compound & symmetry & functional & bulk modulus B$_{0}$ [GPa] \\
\hline
PaP$_{2}$ (protactinium diphosphide) & P4/nmm & r2SCAN meta-GGA & 129 \\
Te3Cl2 & P21/c & r2SCAN+rVV10 & 19 \\
CdGeSe2 & P4/mmm & HSE06 hybrid DFT & 66 \\
Mg$_{2}$ZrTiO$_{6}$ & R3 & SevenNet-0+D3(BJ) (machine-learned potential) & 165 \\
CaHg(CO3)2 & R-3 & r2SCAN meta-GGA & 88 \\
Li$_{2}$Mn$_{5}$Si$_{5}$O$_{16}$ & P1 & r2SCAN+U & 50 \\
CoBe$_{16}$Sn$_{7}$Ge$_{8}$As$_{32}$ & P$\bar{4}$ & r2SCAN meta-GGA & 72 \\
Ti$_{2}$MoC$_{2}$Si & P6$_{3}$mc & PET-OMAD-S (machine-learned potential) & 199 \\
TiMn & Pm$\bar{3}$m & r2SCAN meta-GGA & 85 \\
Ba2Gd(BO3)2Cl & P21/m & r2SCAN meta-GGA & 74 \\
Zr$_{4}$CuAl & P4/mmm & PET-OMat-S (machine-learned potential) & 95 \\
ScHS & P$\bar{6}$m2 & r2SCAN+rVV10 & 115 \\
Mg2RuSi & P63/mmc & r2SCAN meta-GGA & 98 \\
La2Au4GaSi3 & P-4m2 & r2SCAN meta-GGA & 112 \\
SrHI (strontium hydride iodide) & P4/nmm & r2SCAN+rVV10 & 22 \\
TiMnFe$_{4}$ & P3m1 & r2SCAN meta-GGA & 96 \\
YNi$_{2}$Cu$_{4}$ & I4/mmm & r2SCAN meta-GGA & 143 \\
Fe$_{12}$As$_{5}$ & R32 & r2SCAN+rVV10 & 123 \\
BaSrBiSbO$_{6}$ & P$\bar{1}$ & r2SCAN meta-GGA & 133 \\
Mo$_{2}$SbS$_{2}$ & P2$_{1}$/m & r2SCAN meta-GGA & 86 \\
Co$_{3}$Ga$_{3}$Ge & R$\bar{3}$m & r2SCAN meta-GGA & 163 \\
C$_{16}$H$_{8}$O$_{10}$Sc$_{2}$ & I4$_{1}$22 & r2SCAN+rVV10 & 38 \\
SrN (strontium mononitride) & C2/m & r2SCAN meta-GGA & 43 \\
AgCuHgSnTe4 & I-4 & r2SCAN+rVV10 & 48 \\
VRhPtZn & P4mm & r2SCAN meta-GGA & 210 \\
La$_{2}$RhCuZn$_{4}$ & Amm2 & r2SCAN meta-GGA & 75 \\
La$_{2}$Cu & I4/mmm & r2SCAN meta-GGA & 40 \\
TaMoSi & Cmcm & DFT (PBEsol) & 234 \\
Mg$_{6}$Pt$_{5}$Au & Cmmm & r2SCAN meta-GGA & 130 \\
Sr$_{2}$CuAgP$_{2}$ & P$\bar{6}$m2 & r2SCAN meta-GGA & 66 \\
Pa3Pd7P4 & C2/m & r2SCAN meta-GGA & 165 \\
Hf$_{6}$OsMo$_{11}$O$_{48}$ & Cm & r2SCAN+rVV10 & 36 \\